DFT results

r2SCAN+rVV10 run on C11H12ClNO3 [P-1] finished: ΔEf = -0.17 eV/atom
r2SCAN run on Ni3Zr2 [Cmce, No. 64] finished: ΔEf = -0.37 eV/atom